First-principles data

crystal; symmetry; case; theory; result
CuAsP; P2₁/c, no. 14; -; r²SCAN; "Pugh's ductility index (B/G) 1.72; longitudinal sound velocity vL 5.40 km/s; transverse sound velocity 3.09 km/s; average acoustic velocity 3.44 km/s; T_Debye 392 K; lower limit of lattice thermal conductivity 0.95 W/m·K"
NaCl-type tin monoselenide; -; Hf-on-Sn substitution, 3.7% Hf doping; r²SCAN; "a-axis lattice constant 6.015 Å; mean distance between the dopant and its 6 nearest neighbours 2.720 Å; relative change in mean atomic volume -0.014 %"